At the r²SCAN level, orthorhombic Sc5ZrIr6 (Immm) shows a Sc 3d contribution to N(E_F) in states per eV per Sc atom of 0.22, a Zr 4d contribution to N(E_F) in states per eV per Zr atom of 0.35 and an Ir 5d contribution to N(E_F) in states per eV per Ir atom of 0.64.
At the r²SCAN+rVV10 level, trigonal WMo3Te2Se4S2 (P3m1) shows a W 5d contribution to N(E_F) in states per eV per W atom of 0.079, a Mo 4d contribution to N(E_F) in states per eV per Mo atom of 0.062, a Te 5s contribution to N(E_F) in states per eV per Te atom of 0.00, a Te 5p contribution to N(E_F) in states per eV per Te atom of 0.21, a Se 4p contribution to N(E_F) in states per eV per Se atom of 0.00 and a S 3p contribution to N(E_F) in states per eV per S atom of 0.011.
According to r²SCAN+rVV10, monoclinic Ba2CaYSe4 (P2/m) has a Ba 5d contribution to N(E_F) in states per eV per Ba atom of 0.46, a Ca 3d contribution to N(E_F) in states per eV per Ca atom of 0.16, an Y 4d contribution to N(E_F) in states per eV per Y atom of 0.65 and a Se 4p contribution to N(E_F) in states per eV per Se atom of 0.033.
At the r²SCAN level, tetragonal YFe2Si2 (I4/mmm) shows an Y 4d contribution to N(E_F) in states per eV per Y atom of 0.32, a Fe 3d contribution to N(E_F) in states per eV per Fe atom of 0.31 and a Si 3p contribution to N(E_F) in states per eV per Si atom of 0.14.